First-principles data

C10H6O6 in C2/c (at a pressure of 1 GPa) was studied in HISS, where its computed band gap equals 3.44 eV.
HfZr2O6 in P-31m was studied in HSE, where its computed band gap equals 4.95 eV.
Within r²SCAN, MgHg2Zn3Te6 in P3m1 (-3.6% (10-10) biaxial strain, out-of-plane dimension fixed) is found to have a computed band gap of 0.92 eV.
LaMoO4 in I41/a was studied in HSE, where its computed band gap equals 1.65 eV.
LiMgAu2 in Cmmm was studied in OFR2, where its computed band gap equals 0.00 eV.
Within HSE, Y8S7 in Fm-3m is found to have a computed band gap of 0.00 eV.
Mg14ZnCrO16 in Pmmm was studied in HSE, where its computed band gap equals 2.03 eV.
Within BLYP+D3, α-oxygen (at a pressure of 6 GPa) is found to have a computed band gap of 0.46 eV.
Within HSEsol, CoCuAs in F-43m is found to have a computed band gap of 0.00 eV.
BaSrCu2S3 in Pnma was studied in r²SCAN, where its computed band gap equals 1.66 eV.
Within BEEF-vdW, a (110)-oriented film of V2Mo (approximately 11 Å thick) is found to have a computed band gap of 0.00 eV.
Within HSE, Al2Cr4O9 in P-3c1 is found to have a computed band gap of 4.85 eV.
LiSmTe2 in R-3m was studied in HSE (remark: 4f levels left out), where its computed band gap equals 1.47 eV.
CrNbSe4S in P21/m was studied in HSE, where its computed band gap equals 0.00 eV.
Cd3SiO5 (tricadmium silicate) in R3m was studied in G0W0 with spin-orbit coupling, where its computed band gap equals 1.86 eV.
Within WC, MgTaPtAu in P4/mmm (2 + 2 superlattice) is found to have a computed band gap of 0.00 eV.
Pt8Al(100) in I4/mmm (thickness t = 4.1 Å) was studied in HSE, where its computed band gap equals 0.00 eV.
Within DD-r²SCANH+SOC, KTlH2F4 in I422 is found to have a computed band gap of 7.93 eV.
Sr5ZnGa6S15 in Ama2 was studied in HSE, where its computed band gap equals 3.61 eV.
Within r²SCAN, La7Ir4Pd in Cm is found to have a computed band gap of 0.00 eV.
Within r²SCAN, Ta2NbIr3Ga3 in Amm2 is found to have a computed band gap of 0.00 eV.
Within HSE, C14H13IN2PdS in P-1 is found to have a computed band gap of 2.28 eV.
YSnTe in P4/nmm was studied in r²SCAN+rVV10, where its computed band gap equals 0.00 eV.
ordered BaS0.2Se0.8 in Immm (+2.4% axial strain along [010] at fixed cross-section) was studied in r²SCAN, where its computed band gap equals 2.41 eV.